PdPtAuZn (space group P4mm)
functional: DFT-r2SCAN
energy above the ground-state hull: 25 meV per atom
E_coh per atom: 4.02 eV atom⁻¹
DOS at the Fermi level: 0.30 per eV per atom
bare Sommerfeld coefficient: 2.88 mJ/(mol K²)
volumetric mass density: 15.46 g/cm3
ΔEf with SOC: -0.341 eV atom⁻¹